SnVCl6 (P-31c) / r2SCAN+U+rVV10 shifted to the HSE06 gap / computed onset above band gap: 0.15 eV / onset of direct absorption at 10 per μm: 2.22 eV / direct absorption at 589 nm: 1.5 per μm / efficiency of an ideal solar cell 0.5 μm thick by direct absorption: 14.7 %
BaAl2Se4 (Cccm) / HSE / computed least direct gap: 4.13 eV / computed band gap with spin-orbit coupling: 3.88 eV / computed least direct gap with spin-orbit coupling: 4.09 eV
YCuAu$_{4}$Zn$_{2}$ (#166) / r²SCAN / computed band gap with spin-orbit coupling: 0.00 eV
AgMnHF$_{6}$ (#1) / r2SCAN+U / effective density of valence states at 300 K: 7.5e+19 per cm³ / distance to the next valence band of its spin: 0.71 eV / distance to the valence top of the other spin: 0.61 eV